r2SCAN+U+rVV10 run on MnO5RhSe (space group Pna2_1) finished: total spin moment = 0.00 μB/formula unit
r2SCAN+rVV10 run on C2CsPdRb (space group P3m1) finished: magnetic moment = 0.00 μB per formula unit
HSEsol run on CsCu3S2 (space group P-3m1) finished: total spin moment per formula unit = 0.00 μB
optB86b-vdW run on Fe6Ge4Zr (space group R-3m) (remark: not the ground state) finished: total magnetic moment per formula unit = 12.82 μB
r2SCAN run on GeMn2Si (space group P2_1) finished: magnetic moment = 4.25 μB/formula unit
r2SCAN run on FeRu2Ta (space group P4/mmm) finished: magnetic moment = 0.00 μB/formula unit
r2SCAN run on Co2O9Te3 (space group P6_3/m) finished: magnetic moment = 0.01 μB/formula unit
r2SCAN+rVV10 run on CoTe3 (space group P2/m) finished: net moment = 0.00 μB/formula unit
TASK run on GeIr3Mn2 (space group P6_3/mmc) (remark: not the ground state) finished: net magnetic moment per formula unit = 9.00 μB
r2SCAN run on K2O5S2 (space group P2_1/m) finished: magnetic moment = 0.00 μB/formula unit
r2SCAN run on Ru5Cu2Ni (space group R-3m) (remark: another spin order may be lower) finished: net moment = 2.10 μB per formula unit
PBEsol+SOC run on NdSb2O4Cl (space group P4/mmm) (remark: another spin order may be lower) finished: net moment = 2.89 μB per formula unit